DFT results

La/InGaP2(110) metal-semiconductor junction | r2SCAN with HSE06 band edges (remark: this method failed a lab check: a barrier's change between two contacts on one III–V crystal; this method failed a lab check: a barrier's change between two nitrides or other such compounds on Si or Ge) | n-SBH: 0.78 eV | p-SBH: 0.95 eV